Computed values

compound & space group & functional & result \\
\hline
tetragonal TaNb2Mo & P4/mmm & r²SCAN & elastic constant (C11) 311 GPa; elastic constant (C12) 157 GPa; elastic constant (C13) 152 GPa; elastic constant (C33) 296 GPa; elastic constant (C44) 32.1 GPa; elastic constant (C66) 33.9 GPa \\
La3PtGa3 & C2/m & r²SCAN & elastic constant (C11) 68.5 GPa; elastic constant (C12) 46.6 GPa; elastic constant (C13) 52.0 GPa; elastic constant (C22) 102 GPa; elastic constant (C23) 50.8 GPa; elastic constant (C33) 83.7 GPa \\
VPtGe & P21/m & r²SCAN & elastic constant (C11) 237 GPa; elastic constant (C12) 147 GPa; elastic constant (C13) 117 GPa; elastic constant (C22) 197 GPa; elastic constant (C23) 132 GPa; elastic constant (C33) 309 GPa \\
tetragonal LaMgIn6 & P4/mmm & r²SCAN & elastic constant (C11) 58.0 GPa; elastic constant (C12) 47.1 GPa; elastic constant (C13) 40.2 GPa; elastic constant (C33) 68.9 GPa; elastic constant (C44) 18.1 GPa; elastic constant (C66) 2.2 GPa \\